{"formula": "NdCr3(BO3)4", "sg": "#155", "xc": "Boltzmann equation in r2SCAN+U", "share of the lattice thermal conductivity that is tunnelling between modes at 300 K by the Boltzmann equation in r2SCAN+U [%]": 5.47, "mean width of the phonons, as a share of their frequency, at 300 K by the Boltzmann equation in r2SCAN+U [%]": 1.02}